DFT results

Formula, Space group, Functional, Result
Mg4Ag3, "R-3, #148", r2SCAN, 4d-projected electron count per Ag site in the occupied bands 9.9; Ag 4d-band center vs. E_F (occupied states) -5.38 eV
EuMg2Cu9, P63/mmc, r2SCAN, 5d-projected electron count per Eu site in the occupied bands 2.3; Eu 5d-band center vs. E_F (occupied states) -3.25 eV; 4f-projected electron count per Eu site in the occupied bands 6.8; Eu 4f-band center vs. E_F (occupied states) -0.42 eV; 3d-projected electron count per Cu site in the occupied bands 9.8; Cu 3d-band center vs. E_F (occupied states) -3.20 eV
BaPdPt2Si2, "P-3m1, #164", r2SCAN, 5p-projected electron count per Ba site in the occupied bands 6.0; Ba 5p-band center vs. E_F (occupied states) -13.57 eV; 4d-projected electron count per Pd site in the occupied bands 9.3; Pd 4d-band center vs. E_F (occupied states) -3.45 eV; 5d-projected electron count per Pt site in the occupied bands 9.0; Pt 5d-band center vs. E_F (occupied states) -4.05 eV
Y2Rh6P, "Fm-3m, #225", r2SCAN, 4d-projected electron count per Y site in the occupied bands 2.0; Y 4d-band center vs. E_F (occupied states) -2.56 eV; 4d-projected electron count per Rh site in the occupied bands 8.3; Rh 4d-band center vs. E_F (occupied states) -2.48 eV; 3p-projected electron count per P site in the occupied bands 3.2; P 3p-band center vs. E_F (occupied states) -5.72 eV
C9H7ClN2S2, "P21, #4", r2SCAN+rVV10, 3p-projected electron count per S site in the occupied bands 3.8; centroid of the occupied S 3p PDOS (E_VBM = 0) -3.81 eV; 3p-projected electron count per Cl site in the occupied bands 5.0; centroid of the occupied Cl 3p PDOS (E_VBM = 0) -4.35 eV
CuInAl4S8, "R3m, #160", r2SCAN, 3d-projected electron count per Cu site in the occupied bands 9.8; centroid of the occupied Cu 3d PDOS (E_VBM = 0) -1.26 eV; 5s-projected electron count per In site in the occupied bands 0.9; centroid of the occupied In 5s PDOS (E_VBM = 0) -6.83 eV; 5p-projected electron count per In site in the occupied bands 1.6; 3p-projected electron count per Al site in the occupied bands 1.6
Sc9C2Bi3, "P-3m1, #164", r2SCAN, 6p-projected electron count per Bi site in the occupied bands 3.9; Bi 6p-band center vs. E_F (occupied states) -3.78 eV
Bi2SbSe3, P-3m1, r2SCAN+rVV10, 6s-projected electron count per Bi site in the occupied bands 2.0; Bi 6s-band center vs. E_F (occupied states) -11.21 eV; 6p-projected electron count per Bi site in the occupied bands 2.4; 5s-projected electron count per Sb site in the occupied bands 1.8; Sb 5s-band center vs. E_F (occupied states) -8.86 eV; 5p-projected electron count per Sb site in the occupied bands 3.1